WZ AlAs | LDA | energy relative to zinc blende 5.06 meV per atom